Simulation summary

Q: What does r2SCAN+rVV10 give for Cs3BS3 (space group P2_1/c, No. 14)?
A: The electron effective mass mn* (density of states) is 3.1 m_0, the NC (300 K) is 1.4e+20 cm⁻³, the splitting between the lowest and second-lowest conduction bands is 0.00 eV, the hole eff. mass is 6.0 m_0, the hole DOS mass mdh is 9.4 m_0 and the effective density of states in the valence band at 300 K is 7.3e+20 cm⁻³.